DFT results

r²SCAN gives Ca3HfO5 (C2/m, monoclinic) a magnetic moment per atom of 0.00 μB per atom.
r2SCAN+rVV10 gives TlTa2S4 (Imm2, orthorhombic) a magnetic moment per atom of 0.00 μB per atom.
r²SCAN predicts that W2Si (Fddd, orthorhombic) has a magnetic moment per atom of 0.00 μB per atom.
HSE06 gives Cu6HgTi2Se8 (P-4m2, tetragonal) a magnetic moment per atom of 0.00 μB per atom.
r²SCAN predicts that Cu3FeS8 (R-3, rhombohedral) has a magnetic moment per atom of 0.00 μB per atom.
r2SCAN+rVV10 predicts that LiCu2TaTe4 (P-42m, tetragonal) has a magnetic moment per atom of 0.00 μB per atom.
r2SCAN+rVV10 gives MnSe (P-3m1) (-1% biaxial strain in the (0001) plane) a magnetic moment per atom of 0.00 μB per atom.
r²SCAN gives BaMoSe3 (P6_3/mmc, hexagonal) a magnetic moment per atom of 0.30 μB per atom.
r2SCAN+U gives Mn4Ti3Ge5O20 (P-1, triclinic) a magnetic moment per atom of 0.00 μB per atom.
r²SCAN gives Ba3CaGa4 (C2/m) a magnetic moment per atom of 0.05 μB per atom.
r²SCAN predicts that ordered Ba0.5Ca0.5MgNbN3 (Pmmn, orthorhombic) has a magnetic moment per atom of 0.00 μB per atom.
r²SCAN predicts that Cs3PuO4(OH)2·3H2O (C2/c, monoclinic) has a magnetic moment per atom of 0.05 μB per atom.
r2SCAN+rVV10 gives CsVSeS2 (P-1) a magnetic moment per atom of 0.00 μB per atom.
r²SCAN gives CaCo2As2 (I4/mmm, tetragonal) a magnetic moment per atom of 0.33 μB per atom.
r²SCAN gives BeB12C2 (R-3m) a magnetic moment per atom of 0.00 μB per atom.
r2SCAN+rVV10 predicts that BaIrSiO6 (P312) (+2% uniaxial strain along [11-20]) has a magnetic moment per atom of 0.32 μB per atom.
r²SCAN gives TiPt5As (P4/mmm) a magnetic moment per atom of 0.00 μB per atom.
HSE06 gives Cs2TiW2TeO12 (C2/m) a magnetic moment per atom of 0.00 μB per atom.
r²SCAN predicts that Eu4MgTi3O12 (P-1) has a magnetic moment per atom of 1.30 μB per atom.
HSEsol predicts that NbMn2Te6 (C2/m, monoclinic) (+1.6% biaxial strain in (010), no Poisson relaxation) has a magnetic moment per atom of 0.77 μB per atom.
r²SCAN gives CsCl-type TiCo a magnetic moment per atom of 0.45 μB per atom.
r2SCAN+rVV10 gives AuGaZrO4 (C2/m, monoclinic) a magnetic moment per atom of 0.00 μB per atom.
r²SCAN predicts that Fe2Pd8Ge (C2/m, monoclinic) has a magnetic moment per atom of 0.76 μB per atom.
r2SCAN+U gives NaCo2AlF8 (P2/m) a magnetic moment per atom of 0.00 μB per atom.